First-principles data

A neutral vacancy on the Au sublattice in Au3 Ba1 Si1 (R3, no. 146) (35-atom supercell, referenced to the pure elements) was studied in PET-OMat-S (machine-learned potential), where its ΔEf equals 0.58 eV.
A neutral vacancy on the N sublattice in B3 N6 Na1 Sr4 (Im-3m, no. 229) (28-atom supercell, referenced to the pure elements) was studied in HSE06 (remark: doubtful: it includes the strain energy of another functional's geometry), where its ΔEf equals 4.19 eV.
A neutral vacancy on the Mo sublattice (site 3 of 3) in Ag1 Mo5 Nb1 Pt1 (Pmm2, no. 25) (32-atom supercell, referenced to the pure elements) was studied in PBEsol, where its ΔEf equals 1.92 eV.
A neutral O interstitial defect in Al4 Rh3 Ru1 (Pmmm, no. 47) (32-atom supercell, referenced to the pure elements) was studied in SCAN+rVV10 (remark: doubtful: it includes the strain energy of another functional's geometry), where its ΔEf equals 0.66 eV.
Within rVV10, neutral Se on the Pb site in a sheet of Pb1 Se2 Sn1 (36-atom supercell, referenced to the pure elements) is found to have a ΔEf of 1.19 eV.
Within PBEsol, a neutral vacancy on the Sr sublattice in Ag1 O4 Sr1 V1 (P2_1/m, no. 11) (28-atom supercell, referenced to the pure elements) is found to have a ΔEf of 7.79 eV.
A neutral vacancy on the Sr sublattice in Ga1 N3 Sr3 (P6_3/m, no. 176) (μ_Sr at the Sr-rich limit) was studied in r2SCAN, where its ΔEf equals 5.41 eV.
Neutral Li on the Se site (3-fold site) in Cs2 Li2 Se4 Th1 (C2/m, no. 12) (27-atom supercell, referenced to the pure elements) was studied in r2SCAN, where its ΔEf equals 5.72 eV.
A neutral vacancy on the K sublattice in C2H5KN3O4PS (P-1, no. 2) (μ_K at the K-rich limit) was studied in r2SCAN+rVV10, where its ΔEf equals 5.35 eV.
A neutral vacancy on the Se sublattice (site 1 of 3) in a sheet of Se4 Sn1 Zr1 (36-atom supercell, referenced to the pure elements) was studied in r2SCAN+SOC (remark: doubtful: it includes the strain energy of another functional's geometry), where its ΔEf equals 2.81 eV.
A neutral Ga vacancy (8-fold site) in Mg4LaGa3 (P4/mmm) (32-atom cell, from the pure elements) was studied in PBEsol (remark: doubtful), where its ΔEf equals 1.17 eV.
Within HSE06, a neutral vacancy on the P sublattice (9-fold site) in Ni4 P4 Sc3 (C2/m, no. 12) (33-atom supercell, referenced to the pure elements) (remark: doubtful: it includes the strain energy of another functional's geometry) is found to have a ΔEf of 3.21 eV.
Within r2SCAN, a neutral vacancy on the As sublattice (next to 3 Ga and 1 In) in As2 Ga2 In5 P5 (Cm, no. 8) (42-atom supercell, referenced to the pure elements) is found to have a ΔEf of 3.40 eV.
Within r2SCAN, a neutral vacancy on the O sublattice in Ba2 O4 Sc1 (I4/mmm, no. 139) (Wyckoff position 4e at (0, 0, 0.16), O-rich limit) is found to have a ΔEf of -0.04 eV.
A neutral N vacancy (site 2 of 3) in Ti6N5 (C2/m) (33-atom cell, N-rich) was studied in PET-OMat-S (machine-learned potential), where its ΔEf equals 3.38 eV.
Within MACE-MPA-0+D3(BJ) (machine-learned potential), neutral Sn on the Ti site (site 2 of 2) in S8 Sn1 Ti2 Zr1 (P2/m, no. 10) (24-atom supercell, referenced to the pure elements) is found to have a ΔEf of 2.59 eV.
Within MACE-MPA-0 (machine-learned potential), a neutral vacancy on the S sublattice (site 2 of 3) in Ca6 S5 (C2/m, no. 12) (S-rich limit, 33-atom supercell) is found to have a ΔEf of 4.72 eV.
Within r2SCAN, a neutral vacancy on the N sublattice in WC-type niobium nitride (μ_N at the N-rich limit) is found to have a ΔEf of 4.69 eV.
A neutral vacancy on the In sublattice (site 2 of 3) in As1 In6 P5 (C2, no. 5) (36-atom supercell, referenced to the pure elements) was studied in r2SCAN (remark: doubtful), where its ΔEf equals 4.56 eV.
Within r2SCAN, a neutral vacancy on the In sublattice in Al1 In1 S3 (P6_3/mmc, no. 194) (30-atom supercell, referenced to the pure elements) is found to have a ΔEf of 5.50 eV.
Within r2SCAN, a neutral vacancy on the Mg sublattice in Co1 Ge1 Mg1 (P4/nmm, no. 129) (μ_Mg at the Mg-rich limit) is found to have a ΔEf of 1.50 eV.
A neutral Rb vacancy in Rb2W3O9(TeO3) (P31c) (site 2b at 1/3 2/3 0, Rb-rich) was studied in r2SCAN, where its ΔEf equals 5.61 eV.
A neutral Se vacancy (site 3 of 5) in Nb2W2S3Se5 (Pm) (24-atom cell, from the pure elements) was studied in MS-PBEl (remark: doubtful: it includes the strain energy of another functional's geometry), where its ΔEf equals 2.94 eV.
Within PBEsol, a neutral Mo vacancy in Zr3MoRh2 (P4/mmm) (24-atom cell, from the pure elements) is found to have a ΔEf of 1.50 eV.
Within mBEEF, a neutral B interstitial in Ca2PdZn7 (P-4m2) (30-atom cell, from the pure elements) (remark: doubtful: it includes the strain energy of another functional's geometry) is found to have a ΔEf of 1.62 eV.
Within BEEF-vdW, neutral Pt on the Ti site (13-fold site) in Ge2 Pt1 Ti6 (P-62m, no. 189) (27-atom supercell, referenced to the pure elements) (remark: doubtful: it includes the strain energy of another functional's geometry) is found to have a ΔEf of 0.25 eV.
A neutral Se vacancy in Pb3Pa2Se8 (C2/m) (site 4i at 0.36 0 0.27, Se-rich) was studied in r2SCAN+rVV10, where its ΔEf equals 2.16 eV.
Within r2SCAN+U, a neutral vacancy on the O sublattice in Al1 Li1 Ni3 O5 (C2/m, no. 12) (μ_O at the O-rich limit) is found to have a ΔEf of 4.49 eV.
Within r2SCAN+SOC, a neutral vacancy on the Rb sublattice in F5 Pd2 Rb1 (Imma, no. 74) (32-atom supercell, referenced to the pure elements) (remark: doubtful: it includes the strain energy of another functional's geometry) is found to have a ΔEf of 4.33 eV.
Within HSE06, neutral W on the Ni site in Mo1 Ni1 Ru1 W1 (Pmmm, no. 47) (32-atom supercell, referenced to the pure elements) (remark: doubtful: it includes the strain energy of another functional's geometry) is found to have a ΔEf of 1.82 eV.
A neutral vacancy on the N sublattice in ordered Hf0.5Zr1.5N (Amm2, no. 38) (μ_N at the N-rich limit) was studied in r2SCAN, where its ΔEf equals 4.11 eV.
A neutral vacancy on the In sublattice in Ba7 F8 In2 Se6 (C2/m, no. 12) (μ_In at the In-rich limit) was studied in r2SCAN, where its ΔEf equals 2.91 eV.